DFT results

NbV2CrN4 [I-4m2, No. 119]; PET-OMat-S (machine-learned potential); volume of the unit cell: 151.4 Å³; number of formula units Z: 2
Y2Si3 [Imm2, No. 44]; r2SCAN; volume of the unit cell: 215.0 Å³; number of formula units Z: 2